skutterudite BaRu<sub>4</sub>Sb<sub>12</sub> / r2SCAN / mean net atomic charge of Ba from Bader analysis: 1.27 e / mean net atomic charge of Ru from Bader analysis: -0.51 e / mean net atomic charge of Sb from Bader analysis: 0.06 e
MnGaIrO<sub>6</sub> (space group #15), for T = 600 K / r²SCAN+U / lattice thermal conductivity κ<sub>L</sub>: 4.7 W/m·K / κ<sub>lat</sub> without phonon-isotope scattering: 4.7 W/m·K / phonon thermal conductivity κ<sub>ph</sub> in grains of size 100 nm: 3.5 W/m·K / lattice thermal diffusivity α<sub>L</sub>: 1.3 mm²/s / C<sub>V</sub>: 3.70 MJ/(m³ K) / heat-capacity-weighted mean anharmonic linewidth relative to frequency (%): 3.3
(SnO<sub>2</sub>)<sub>0.66</sub>(ZnO)<sub>0.29</sub>(SiO<sub>2</sub>)<sub>0.05</sub> glass / r²SCAN+rVV10 (remark: a learned potential made the glass) / minimum thermal conductivity κ<sub>min</sub> at 300 K from the Cahill model: 0.95 W/m·K / high-temperature k<sub>min</sub> from the Cahill model: 1.1 W/m·K / compressional wave velocity: 5.25 km/s / shear wave speed: 2.60 km/s
HfTiAs<sub>2</sub> (space group #186) / r2SCAN / free-carrier plasma frequency: 2.58 eV / root mean square (RMS) electron velocity on the Fermi surface: 3.44 ×10⁵ m/s / figure of merit ρ<sub>0λ</sub>: 27.7 ×10⁻¹⁶ Ω m² / min. plasma freq.: 2.00 eV / maximum Drude plasma frequency: 2.83 eV / ρλ along the most favorable axis: 24.3 ×10⁻¹⁶ Ω m²
FeSc<sub>2</sub>VO<sub>6</sub> (space group #1) / r²SCAN+U / hole mass 6° off the (010) normal: 5.3 m_e / effective mass of holes in a direction inclined at 5° to [10−1]: 31 m_e
Y2WO6 (space group P2/c), (013) surface / r²SCAN+rVV10 / surface IP: 6.6 eV
NiPd<sub>5</sub>Hg<sub>4</sub> (space group #123), double counting: fixed, bands: r2scan, kelvin: 600 / r²SCAN+DMFT at 600 K with a fixed double counting / relative DMFT spectral weight of the magnetic ions at the poorer gap edge (taken as 0 for no gap or a gap set by a wide band): 0.00 %
Na<sub>2</sub>SrV<sub>4</sub>O<sub>12</sub> (space group #125) / r2SCAN / E_above_hull: 0.0 meV per atom / cohesive energy per atom: 5.65 eV atom⁻¹ / D<sub>calc</sub>: 3.17 g cm⁻³
BaCaPt<sub>2</sub>As<sub>2</sub> (space group #164) / r2SCAN / mean net atomic charge of Ba from Bader analysis: 1.33 e / mean net atomic charge of Ca from Bader analysis: 1.48 e / mean net atomic charge of Pt from Bader analysis: -0.93 e / mean net atomic charge of As from Bader analysis: -0.48 e
MnFe<sub>7</sub> (100) surface (space group #139), slab thickness = 9.9 Å / r2SCAN / density of states N(E) averaged over approximately E<sub>F</sub> ± 0.2 eV: 0.796 states/eV per atom / near-E<sub>F</sub> spin polarization: -58.74 % / largest single-site spin moment (m<sub>max</sub>): 4.108 μB
Ba<sub>2</sub>H<sub>3</sub>Br (space group #164) / r2SCAN / maximum phonon wavenumber: 996 1/cm / highest long-wavelength LO phonon frequency ω<sub>LO</sub>: 996 1/cm / mean vibrational frequency: 412 1/cm / equivalent Debye temperature for the first phonon frequency moment: 791 K / largest frequency gap in the phonon band structure: 330 1/cm / phonon zero-point energy E<sub>ZP</sub>: 76.7 meV per atom
GdOs<sub>2</sub>B<sub>2</sub> (space group #70) / r2SCAN (remark: metallic, and in good metals electrons carry most of the heat) / Wiedemann–Franz estimate of the electron thermal conductivity in PBEsol at 300 K: 12 W/m·K / Pugh's ductility index (B/G): 3.29 / longitudinal speed of sound: 4.82 km/s / transverse elastic wave velocity v<sub>t</sub>: 2.24 km/s / average sound speed v<sub>avg</sub>: 2.53 km/s / Θ<sub>D</sub>: 307 K / lower limit of lattice thermal conductivity: 0.86 W/m·K
CrP<sub>2</sub>S<sub>6</sub> (space group #146), for T = 300 K / r²SCAN+rVV10 / phonon frequency below which 50% of the heat is carried: 57 1/cm / phonon frequency below which 90% of the heat is carried: 120 1/cm
Zr2CuAuGa2 (space group P3m1) / r2SCAN / EFG tensor eigenvalue V<sub>zz</sub> for Cu: -0.52 ×10²¹ V/m² / asymmetry parameter of the electric field gradient at Cu: 0.00 / Cu NQCC (absolute value): 2.75 MHz / highest ν<sub>NQR</sub>(Cu): 1.37 MHz
CaYBiSe4 (space group P2/m), at 300 K / r²SCAN+rVV10 / 100 × F<sub>cubic</sub>/F<sub>harmonic</sub> at classical thermal displacements: 19 / percentage share of four-phonon interactions in the scattering of heat-conducting phonons: 8 / off-diagonal contribution to lattice thermal conductivity in percent: 5
Ni<sub>4</sub>Sn<sub>3</sub>Sb (001) surface (space group #25), Sn termination above 2 Ni / r2SCAN / vacuum work function: 4.4 eV
CoAsS (010)/SrTiO<sub>3</sub> (100) interface / r²SCAN+rVV10 with HSE06 band edges / valence-band offset (CoAsS minus SrTiO<sub>3</sub>): 0.53 eV / conduction-band offset (CoAsS minus SrTiO<sub>3</sub>): -1.02 eV
Mg<sub>2</sub>CoGe<sub>2</sub> (space group #12) / r2SCAN / calculated band gap E<sub>g</sub>: 0.0 eV
Cs<sub>2</sub>CrSe<sub>3</sub> (space group #63) / r²SCAN+rVV10 / formation energy: -1.1 eV atom⁻¹
1T-ZrTe<sub>2</sub>, mobile electrons / r²SCAN + SOC (remark: The undoped crystal's own electrons and holes change the coefficient by 10 μV/K or more up to 10²¹ per cm³ at 300 K, up to 10²¹ at 600 K and up to 10²¹ at 900 K, and the second set's often at heavier doping and lower temperature too. Those values hang on the overlap, and on giving electrons and holes the same relaxation time. r2SCAN can close a real gap. HSE06 gives these bands no gap) / S (600 K, doping 1e+18 cm⁻³): -29 μV K⁻¹ / S (600 K, doping 1e+19 cm⁻³): -30 μV K⁻¹ / S (600 K, doping 1e+20 cm⁻³): -32 μV K⁻¹ / S (600 K, doping 1e+21 cm⁻³): -41 μV K⁻¹
Y<sub>5</sub>MgIn<sub>6</sub> (space group #71) / r2SCAN / closest Y–In contact distance: 3.16 angstrom / closest Mg–In contact distance: 3.27 angstrom
NaInP<sub>2</sub>S<sub>6</sub> (space group #43) / r²SCAN+rVV10 / hole effective mass along [010]: 3.0 m_e / hole mass along the a-axis: 5.0 m_e / m<sub>h</sub>* (∥ c): 16 m_e
Sr<sub>2</sub>Ag<sub>2</sub>AsBi (space group #156) / PET-MAD-S 1.6 (machine-learned potential) / volume: 28 Å^3/atom
Ba<sub>6</sub>N<sub>3</sub>Br<sub>2</sub>Cl (space group #164) / r²SCAN + SOC / energy separation of the spin-split valence bands: 0.00 meV / valence-band spin-splitting strength α<sub>v</sub>: 0.00 eV Å / SOC-induced conduction-band spin splitting: 0.00 meV / CB spin-splitting coefficient α: 0.00 eV Å